Computed values

We ran r2SCAN+rVV10 on the rutile-type IrO₂(101)/hexagonal BeO(101̄0) interface (remark: this method failed a lab check: work of separation) and found that its ideal work of separation is 2.09 J m⁻².
We ran HSE06 on K4TlInCl6 in C2/m and found that its a is 7.821 angstrom, its unit-cell edge length b is 13.61 angstrom, its lattice parameter c is 7.822 angstrom, its volumetric mass density is 2.912 g/cm3, its mean distance to the closest neighbouring atom is 3.171 angstrom and its conventional unit-cell parameter β is 109.4 degrees.
We ran HSE06 on CoSF in P2/m and found that its theoretical minimum direct energy gap is 2.41 eV.
We ran r2SCAN+rVV10 with HSE06 band edges on a cubic SrF₂(110)/rhombohedral SrCN₂(011̄2) heterostructure, fit 2 and found that its band offset VBM(SrF₂) − VBM(SrCN₂) is -4.45 eV and its band offset CBM(SrF₂) − CBM(SrCN₂) is 0.208 eV.
We ran HSE06 on IrAsS in No. 31 and found that its theoretical minimum direct energy gap is 2.32 eV and its theoretical Eg (with SOC) is 1.62 eV.
We ran r2SCAN+rVV10 on C₁₈H₁₄N₂O₄S in No. 2 and found that its theoretical energy band gap is 3.2 eV.
We ran r2SCAN+rVV10 on K₃Ho₂ErSe₆ in No. 12 and found that its E_f is -2.1 eV/atom.
We ran r2SCAN+rVV10 with HSE06 band edges on a fluorine atom occupying a selenium lattice site (F_Se) in W₂MoSe₂S₄ in No. 187 (remark: further charges may be stable) and found that its no. of unpaired electrons for defect charge +1 is 0.00 and its no. of unpaired electrons for defect charge 0 is 1.
We ran r2SCAN on DyNi₄As₂ in No. 136 and found that its high-energy cut-off of the phonon spectrum is 35 meV.
We ran r2SCAN+rVV10 with HSE06 band edges on a cubic BaZrO₃(110)/tetragonal CdSnAs₂(110) heterostructure and found that its band offset VBM(BaZrO₃) − VBM(CdSnAs₂) is -3.12 eV and its band offset CBM(BaZrO₃) − CBM(CdSnAs₂) is 1.36 eV.
When Sc₂Al₃Si₂ in No. 12 is calculated with r2SCAN, the ε″ (interband, 3 eV) is 21 and the ε″ (interband, 5 eV) is 10.
We ran r2SCAN on the vacancy–tantalum complex (V_Sn–Ta_Sn) in rutile SnO₂ in No. 136 (remark: Ta_Sn–v_Sn(+2) can rearrange into a lower defect; the host may rearrange around Ta_Sn–v_Sn(+2); a lower state of Ta_Sn–v_Sn(+2) may be missing; Ta_Sn–v_Sn(+1) can rearrange into a lower defect; the host may rearrange around Ta_Sn–v_Sn(+1); Ta_Sn–v_Sn can rearrange into a lower defect) and found that its charge-state transition level (+2/+1) referenced to the VBM is 0.14 eV.